First-principles data

[r²SCAN+rVV10] LiN3Th2 [Immm, #71]: total spin moment = 0.00 μB/formula unit